formula; space group; method; remark; bulk modulus B [GPa]
PaIrSn; F-43m; DFT (r2SCAN); -; 148
AgZnPS4; Pna21; DFT (r2SCAN); -; 41
Mn3SnGe2; P6/mmm; DFT (r2SCAN); -; 70
Ni2V4O9; Cc; r2SCAN+U; -; 211
DyGaO3; Pnma; DFT (r2SCAN); -; 205
Mg3Zr2Ga3; Pmmm; DFT (r2SCAN); -; 83
Pd4GaTh2O3; I4/mmm; DFT (r2SCAN); -; 166
FePdNi; C2/m; EAM (force field); doubtful: it relaxed to a cell whose proportions differ from the given one's by over 8%; 153
Y3GaS; Cmcm; r2SCAN+rVV10; -; 73
BaLaW2ON5; Cm; DFT (r2SCAN); -; 125
MgTiPtCu; F-43m; DFT (r2SCAN); -; 144
CdSb2; P-3m1; DFT-PBEsol; -; 50